AgAlH4 in I-4 was studied in r2SCAN, static, by perturbation theory, where its powder-averaged static SHG coefficient equals 3.47 pm/V and its maximum static SHG coefficient for parallel polarizations equals 4.74 pm/V.
Within r2SCAN, static, by perturbation theory, NbSbO4 in Cc is found to have a powder-averaged static SHG coefficient of 10.47 pm/V and a maximum static SHG coefficient for parallel polarizations of 22.50 pm/V.
LuHCl2 in R3m was studied in r2SCAN, static, by perturbation theory, where its powder-averaged static SHG coefficient equals 0.39 pm/V and its maximum static SHG coefficient for parallel polarizations equals 0.56 pm/V.
Within r2SCAN, static, by perturbation theory, TlSnF3 in R3m is found to have a powder-averaged static SHG coefficient of 3.79 pm/V and a maximum static SHG coefficient for parallel polarizations of 5.15 pm/V.
BeGeN2 in I-42d was studied in r2SCAN, static, by perturbation theory, where its powder-averaged static SHG coefficient equals 3.35 pm/V and its maximum static SHG coefficient for parallel polarizations equals 4.58 pm/V.
SbBO4 in I-4 was studied in r2SCAN, static, by perturbation theory, where its powder-averaged static SHG coefficient equals 6.42 pm/V and its maximum static SHG coefficient for parallel polarizations equals 8.77 pm/V.
Within r2SCAN, static, by perturbation theory, ZnGaAlSe4 in I-4 is found to have a powder-averaged static SHG coefficient of 20.03 pm/V and a maximum static SHG coefficient for parallel polarizations of 27.36 pm/V.
Within r2SCAN, static, by perturbation theory, Ca2ScNbO6 in R3 is found to have a powder-averaged static SHG coefficient of 3.20 pm/V and a maximum static SHG coefficient for parallel polarizations of 6.14 pm/V.